{"compound": "Cu1 Ge1 P1 Se1", "space_group": "R3m", "system": "Se-site As (As(Se)), 1 of 13 replaced", "method": "r²SCAN", "energy of substitution [eV]": 0.96}
{"compound": "Se3 Te3 Ti1 Zr2", "space_group": "Cm", "system": "Se-site Br (Br(Se)) (next to 3 Zr), 1 of 9 replaced", "method": "LDA", "remark": "doubtful: it includes the strain energy of another functional's geometry", "energy of substitution [eV]": -0.54}
{"compound": "ordered Mg0.5Zn0.5Ag", "space_group": "Fm-3m", "system": "Mg-site Ca (Ca(Mg)), 1 of 8 replaced", "method": "LDA", "remark": "doubtful: it includes the strain energy of another functional's geometry", "energy of substitution [eV]": 0.38}
{"compound": "ordered Cd0.6Zn0.4S0.4Se0.6", "space_group": "Cm", "system": "Se-site I (I(Se)) (next to 1 Cd and 3 Zn), 1 of 9 replaced", "method": "PBEsol", "energy of substitution [eV]": 1.20}
{"compound": "F6 Na2 Sn1", "space_group": "P-31m", "system": "Na-site Mg (Mg(Na)), 1 of 6 replaced", "method": "PBEsol", "energy of substitution [eV]": 0.16}
{"compound": "PdRuF6", "space_group": "R-3", "system": "Cr substituting for Ru, 1 in 4", "method": "r²SCAN+rVV10", "remark": "doubtful: the run may have ended in a false, metastable or unconverged electronic or spin state", "energy of substitution [eV]": -4.54}
{"compound": "Ca3 O6 W1", "space_group": "R-3", "system": "O-site S (S(O)) (site 2 of 2), 1 of 24 replaced", "method": "LDA", "remark": "doubtful: it includes the strain energy of another functional's geometry", "energy of substitution [eV]": 3.36}
{"compound": "Au1 Ga2 Zr1", "space_group": "P4/mmm", "system": "Ga-site Cd (Cd(Ga)), 1 of 16 replaced", "method": "r²SCAN+SOC", "remark": "doubtful: it includes the strain energy of another functional's geometry", "energy of substitution [eV]": 0.56}
{"compound": "Cu2 In1 Mg1", "space_group": "P63/mmc", "system": "Cu-site Ni (Ni(Cu)), 1 of 12 replaced", "method": "HSE06", "energy of substitution [eV]": -0.13}
{"compound": "CrFe3Sb4", "space_group": "P-3m1", "system": "In substituting for Sb (next to 3 Cr and 3 Fe), 1 in 16", "method": "r²SCAN", "remark": "doubtful: the run may have ended in a false, metastable or unconverged electronic or spin state", "energy of substitution [eV]": 0.26}
{"compound": "ordered Mg0.25Cd0.5Hg0.25Te", "space_group": "I-42m", "system": "Hg-site Ga (Ga(Hg)), 1 of 4 replaced", "method": "PBEsol", "remark": "doubtful", "energy of substitution [eV]": 0.29}
{"compound": "Al1 Ga1 Nb1 Ti1", "space_group": "Pmmm", "system": "Ti-site Mn (Mn(Ti)), 1 of 8 replaced", "method": "PET-OMat-S (machine-learned potential)", "energy of substitution [eV]": 1.01}
{"compound": "Ni5 Pt3", "space_group": "Cmmm", "system": "Pt-site Pd (Pd(Pt)) (next to 8 Ni and 4 Pt), 1 of 12 replaced", "method": "PBEsol", "energy of substitution [eV]": 0.21}
{"compound": "Nb3 Te1", "space_group": "Pm-3n", "system": "Nb-site In (In(Nb)), 1 of 24 replaced", "method": "PBEsol", "energy of substitution [eV]": 2.31}
{"compound": "fergusonite LaNbO4", "space_group": "C2/c", "system": "O-site P (P(O)) (site 2 of 2), 1 of 16 replaced", "method": "BEEF-vdW", "remark": "doubtful: it includes the strain energy of another functional's geometry", "energy of substitution [eV]": 6.79}
{"compound": "Ag1 Cu2 Sb2 Sr1", "space_group": "P-3m1", "system": "Sr-site La (La(Sr)), 1 of 4 replaced", "method": "HSE06", "energy of substitution [eV]": -1.00}
{"compound": "Bi1 Cu3 S4", "space_group": "Pmn21", "system": "Bi-site Mo (Mo(Bi)), 1 of 4 replaced", "method": "PBEsol", "energy of substitution [eV]": -0.80}
{"compound": "Cu1 O4 Y2", "space_group": "Cmce", "system": "Y-site Lu (Lu(Y)), 1 of 8 replaced", "method": "MACE-MPA-0 (machine-learned potential)", "energy of substitution [eV]": -0.31}
{"compound": "As1 Cu3 Pd4", "space_group": "I4/mmm", "system": "As-site Ga (Ga(As)), 1 of 4 replaced", "method": "HSE06", "energy of substitution [eV]": -1.30}
{"compound": "Ti2AlC", "space_group": "R3m", "system": "Zr substituting for Ti (site 1 of 2), 1 in 14", "method": "PET-MAD-S 1.6 (machine-learned potential)", "energy of substitution [eV]": 0.39}
{"compound": "δ′-Ti2N", "space_group": "I41/amd", "system": "Ti-site Y (Y(Ti)), 1 of 20 replaced", "method": "r²SCAN+D3(BJ)-ATM", "energy of substitution [eV]": 1.55}
{"compound": "Ca6 O1 Si2", "space_group": "P21/c", "system": "Ca-site Ti (Ti(Ca)) (site 1 of 3), 1 of 24 replaced", "method": "HSE06", "energy of substitution [eV]": 1.21}
{"compound": "Ag2 Ca5 Cd1", "space_group": "Fmmm", "system": "Ag-site In (In(Ag)), 1 of 8 replaced", "method": "HSE06", "energy of substitution [eV]": -0.32}
{"compound": "O6 Ru2 Sr1", "space_group": "P-31m", "system": "O-site Se (Se(O)), 1 of 18 replaced", "method": "PBEsol", "remark": "doubtful: the cells may differ in a second way, such as a distortion that only some of them made, so their differences needn't come from the stated change", "energy of substitution [eV]": 2.44}